First-principles data

We ran HSE06 hybrid DFT on Se in place of N at the interface of Pd(001) on GaN(0001) (1.42×10¹⁴ per cm²) (remark: the cell has a built-in field; a lone dopant may differ; an idealized interface; the same calculation in r2SCAN failed its lab check on Si and Ge) and found that its electron barrier is 1.60 eV and its hole barrier is 1.59 eV. We ran r2SCAN meta-GGA on monoclinic Ga$_{4}$Yb$_{3}$Ge$_{6}$ [C2/m] and found that its nearest neighbours (Ge–Ge) is 2.47 Å, its nearest neighbours (Ga–Ge) is 2.48 Å, its nearest neighbours (Yb–Ge) is 2.90 Å and its nearest neighbours (Yb–Ga) is 3.01 Å. When tetragonal AlIn$_{2}$As$_{3}$ [I$\bar{4}$m2] is calculated with r2SCAN+rVV10, the magnetic moment is 0.00 μB/atom. When the iron (110)–rock salt-structured potassium bromide (110) interface is calculated with r2SCAN+rVV10, the spacing is 2.53 Å. We ran HSE06+SOC on rutile platinic oxide and found that its electron effective mass is 0.34 m_e. We ran r2SCAN meta-GGA on Mg2Au4Sn [C2/m] and found that its colour CIELAB (L*) is 91, its colour CIELAB (a*) is -1, its colour CIELAB (b*) is 1 and its colour CIELAB (C*) is 1. When orthorhombic AuBa$_{2}$Si$_{3}$ [Fmmm] is calculated with r2SCAN meta-GGA, the elastic constant (C11) is 146 GPa, the elastic constant (C12) is 27.9 GPa, the elastic constant (C13) is 32.2 GPa, the elastic constant (C22) is 103 GPa, the elastic constant (C23) is 28.5 GPa and the elastic constant (C33) is 145 GPa. When orthorhombic Rb$_{3}$CsP$_{2}$Br$_{10}$ [Pmm2] (at 0.5 GPa) is calculated with HSE06 hybrid DFT, the computed smallest direct gap is 3.371 eV and the hole mass (harmonic mean over directions) is 1.706 m_e. When monoclinic WScN$_{3}$ [P2$_{1}$/m] (at 300 K) is calculated with r2SCAN meta-GGA, the lattice thermal conductivity within one 100 nm grain (a) is 6.8 W/(m K), the lattice thermal conductivity within one 100 nm grain (b) is 13 W/(m K) and the lattice thermal conductivity within one 100 nm grain (c) is 5.2 W/(m K). When cubic GaCuPtSc [F$\bar{4}$3m] is calculated with r2SCAN+SOC, the volume is 15.3 Å³/atom. We ran HSE06+SOC on the junction between AlP$_{0.5625}$Sb$_{0.4375}$ and gallium arsenide, pseudomorphic on GaAs(001) and found that its computed first layer's gap is 1.234 eV and its computed second layer's gap is 1.304 eV. When the ruthenium/H-terminated diamond (111) metal-semiconductor junction is calculated with r2SCAN meta-GGA, the interface energy is 2.07 J/m². When monoclinic WBaN$_{3}$ [P2$_{1}$/c] is calculated with r2SCAN meta-GGA, the electron density of states mass is 3.3 m_e, the effective density of conduction states at 300 K is 1.5e+20 per cm³, the distance to the next conduction band is 0.00 eV, the hole mass is 1.3 m_e, the hole density of states mass is 3.8 m_e and the effective density of valence states at 300 K is 1.8e+20 per cm³. When α-trisilicon tetranitride is calculated with derived from the Bethe-Salpeter equation (on r2SCAN's bands, from G0W0's gap), with any spin-orbit correction, the photon energy of the first bright exciton, with its try's spin-orbit shift is 6.89 eV. We ran HSE06 hybrid DFT on La2Pt2O7 [Fd-3m] and found that its computed least direct gap is 2.92 eV, its computed band gap with spin-orbit coupling is 2.44 eV and its computed least direct gap with spin-orbit coupling is 2.60 eV. When free holes in cubic ReBa$_{2}$NaO$_{6}$ [Fm$\bar{3}$m] is calculated with r2SCAN+SOC, the Seebeck coefficient at 900 K (doping 1e+18 per cm³) is 869 μV/K, the Seebeck coefficient at 900 K (doping 1e+19 per cm³) is 671 μV/K, the Seebeck coefficient at 900 K (doping 1e+20 per cm³) is 472 μV/K and the Seebeck coefficient at 900 K (doping 1e+21 per cm³) is 273 μV/K.